Calculated properties

r2SCAN gives the (100) surface of Mg2SnSe4 in Pnma a surface ionization energy of 6.49 eV.
HSE06 predicts that a Ca3MnN3(010) slab in Cmcm, No. 63 (outermost layer Ca, subsurface 2 Ca, from the bulk band edges) (remark: The ionisation energy lies outside the usual range, so it may be wrong) has a surface ionization energy of 2.51 eV.
r2SCAN predicts that a Ca3ZnO4(111) slab in P4/mmm, No. 123 (outermost layer CaO, subsurface CaO and ZnO, from the bulk band edges) has a surface ionization energy of 4.14 eV.
r2SCAN gives the (101) surface of NaReO4 in I41/a a surface ionization energy of 7.44 eV.